Computed values

Compound; Symmetry; Case; Method; Remark; Result
LuTaSe4; P2/c; -3% uniaxial strain along [010], other dimensions held; HSE06 hybrid DFT; -; lowest optical phonon at the zone centre (negative if imaginary) 51.67 cm⁻¹
Ba2Al2O5; C2/m, No. 12; -; DFT (PBEsol); -; "lowest optical phonon at the zone centre (negative if imaginary) 72.41 cm⁻¹; mean electronic relative permittivity 3.875; long-wavelength refractive index (mean over directions) 1.968"
TaRuCoCu; F-43m, No. 216; -; DFT (PBEsol); -; lowest optical phonon at the zone centre (negative if imaginary) 167.3 cm⁻¹
Ti3Al5; Fmm2, No. 42; -; EAM (force field); doubtful: it relaxed to a cell whose proportions differ from the given one's by over 8%; lowest optical phonon at the zone centre (negative if imaginary) 89.43 cm⁻¹
Ba4Hf3O10; I4/mmm, No. 139; P = 4 GPa; r²SCAN+D3(BJ); -; "lowest optical phonon at the zone centre (negative if imaginary) 52.31 cm⁻¹; mean electronic relative permittivity 4.237; long-wavelength refractive index (mean over directions) 2.058; birefringence (extraordinary less ordinary index) 0.013"
In4GaP5; I-4, No. 82; [100] axis strained uniaxially by -1.5%; r2SCAN meta-GGA; -; lowest optical phonon at the zone centre (negative if imaginary) 80.14 cm⁻¹
InAl4N2P3; R3m, No. 160; ε_biax = +1% in the (10-10) plane; SevenNet-l3i5 (machine-learned potential); -; lowest optical phonon at the zone centre (negative if imaginary) 51.39 cm⁻¹
PdNi2Ge4; R-3m; -; PET-OMat-S (machine-learned potential); -; lowest optical phonon at the zone centre (negative if imaginary) 86.61 cm⁻¹
FrRbTiCl6; F-43m, No. 216; -; HSE06 hybrid DFT; -; lowest optical phonon at the zone centre (negative if imaginary) 34.98 cm⁻¹
FeWF6; Fm-3m, No. 225; -; DFT (PBEsol); -; lowest optical phonon at the zone centre (negative if imaginary) -37.20 cm⁻¹
InSn; P4/mmm, No. 123; P = 1 GPa; optB88-vdW; -; lowest optical phonon at the zone centre (negative if imaginary) 21.40 cm⁻¹
ZrCuPdAl; F-43m; -; DFT (PBEsol); -; "lowest optical phonon at the zone centre (negative if imaginary) 106.7 cm⁻¹; electron-phonon coupling constant λ 0.565; electrons' mean free path at 300 K 4.159 nm"
ZrNb2ReS8; P3m1; -0.8% biaxial strain in the (0001) plane; rVV10; -; lowest optical phonon at the zone centre (negative if imaginary) 14.41 cm⁻¹
Sc4Au3Tl; R-3m; at 3 GPa; r2SCAN meta-GGA; -; lowest optical phonon at the zone centre (negative if imaginary) 22.81 cm⁻¹
BeAg2TiSe4; I-4; at 2 GPa; DFT (PBEsol); -; "lowest optical phonon at the zone centre (negative if imaginary) 19.39 cm⁻¹; mean electronic relative permittivity 10.64; long-wavelength refractive index (mean over directions) 3.263"
TiOs2Sn; Fm-3m; -; DFT-LDA; -; lowest optical phonon at the zone centre (negative if imaginary) 177.3 cm⁻¹